Calculated properties

r²SCAN run on U9C3P2S4 (P31m, no. 157) (remark: the magnetic order is undecided) finished: total magnetic moment = 7.07 μB per formula unit
r²SCAN run on LiAg3Mg4Zn4Al4O16 (P1, no. 1) finished: total magnetic moment = 0.00 μB per formula unit
r²SCAN run on rutile NiO2 finished: total magnetic moment = 0.40 μB per formula unit
r2SCAN+rVV10 run on BiOsSe (P21/c, no. 14) finished: total magnetic moment = 0.00 μB per formula unit
r2SCAN+U run on Mn2VO6 (P-1, no. 2) finished: total magnetic moment = 0.00 μB per formula unit
r2SCAN+rVV10 run on KNaPaBr6 (P-31c, no. 163) finished: total magnetic moment = 1.00 μB per formula unit
LDA run on BaIrF6 (R-3m, no. 166) finished: total magnetic moment = 0.97 μB per formula unit
r²SCAN run on ScGa3O3 (P-31m) finished: total magnetic moment = 0.00 μB per formula unit
r²SCAN run on GdYRh2Ga (Imm2, no. 44) finished: total magnetic moment = 0.00 μB per formula unit
r2SCAN+rVV10 run on Cs2TcBr2Cl4 (C2/m, no. 12) finished: total magnetic moment = 0.00 μB per formula unit
r²SCAN run on Mg2CdZnTe4 (I-4, no. 82) finished: total magnetic moment = 0.00 μB per formula unit
r²SCAN run on MnGaAl2 (I4/mmm, no. 139) (remark: other calculations of this phase find no net moment) finished: total magnetic moment = 2.39 μB per formula unit
r2SCAN+rVV10 run on Ni5ZnAl2 (Pbam, no. 55) finished: total magnetic moment = 0.00 μB per formula unit
LDA run on Mn2ClI5 (Amm2, no. 38) (remark: another spin order may be lower) finished: total magnetic moment = 7.96 μB per formula unit
LDA (VWN) run on Ir2CoAl (P3m1) (remark: doubtful; another spin order may be lower) finished: total magnetic moment = 0.91 μB per formula unit
r2SCAN+rVV10 run on ZnSi2O5 (P2/c, no. 13) finished: total magnetic moment = 0.00 μB per formula unit